## K2 S6 Sc2 Te1 (space group C2/m)
HSE06 results
calculated energy gap: 2.9 eV

## Au1 Ba2 Zn1 (space group R3m)
r2SCAN+rVV10 results
area-normalized exfoliation energy: 32.1 meV/Å²
exfoliation energy E_exf: 149 meV atom⁻¹
density of states D(E_F) of the free-standing layer: 1.07 per eV per atom
work function of the layer: 2.70 eV
layer thickness d (between outermost atomic centres): 4.07 angstrom

## C6H6BrCdNO3 (space group P-1)
r2SCAN+rVV10 results
modulus of elasticity in shear: 6.1 GPa
tensile modulus: 16.5 GPa
ν: 0.35
density: 2.60 g/cm3
K: 15.0 GPa
universal anisotropy index A^U: 7.2

## Cu1 Fe1 Mn1 Te3 (space group P2_1/m)
r2SCAN+rVV10 results
modulus of elasticity in shear: 14.8 GPa
tensile modulus: 37.3 GPa
ν: 0.26
density: 6.40 g/cm3
K: 23.8 GPa
universal anisotropy index A^U: 1.2

## Bi1 Hf3 (space group Pm-3n)
LDA results
ΔH_f: -0.1 eV/atom

## Nb2 Ta1 (space group I4/mmm)
r2SCAN results
unscreened intraband plasma energy: 8.23 eV
minimum principal-axis bare plasma energy ħω_p,min: 7.66 eV
lowest plasmon energy: 13.60 eV
−Re(ε)/Im(ε) at a wavelength of 633 nm: 0.17
solar absorptance of an opaque sample: 31 %
luminous transmittance T_lum for a 10 nm thin film: 28 %

## Ag1 O1 Pr1 Se1 (space group P4/nmm)
r2SCAN shifted to the HSE06 gap results
ordinary index n_o at 589 nm (E ⊥ c): 2.88
c-axis refractive index at 589 nm: 2.77

## Cu3 Sc3 Se8 Si1 (space group P-4), -3.6% biaxial strain in the (001) plane
r2SCAN results
frequency of the lowest Γ-point optical mode (negative values denote imaginary frequencies): 29.01 1/cm

## Ge1 S2 Sn1 (space group P2_1/m)
r2SCAN+rVV10 results
calculated energy gap: 0.0 eV

## Ag1 Ca2 La1 Se4 (space group P2/m), electrons in the conduction band
HSE06+SOC results
thermoelectric power (TEP) at 600 K with doping of 1e+18 per cubic centimetre: -565 μV/K
thermoelectric power (TEP) at 600 K with doping of 1e+19 per cubic centimetre: -368 μV/K
thermoelectric power (TEP) at 600 K with doping of 1e+20 per cubic centimetre: -178 μV/K
thermoelectric power (TEP) at 600 K with doping of 1e+21 per cubic centimetre: -34 μV/K

## Hf1 In2 Zr1 (space group Cmmm)
r2SCAN results
mean Bader basin volume V_Bader of Hf: 18.9 Å^3
mean Bader basin volume V_Bader of Zr: 18.1 Å^3
mean Bader basin volume V_Bader of In: 24.8 Å^3

## Ba2 Rb3 Te6 U1 (space group C2/m)
r2SCAN+rVV10 results
m_e*: 4.90 m_e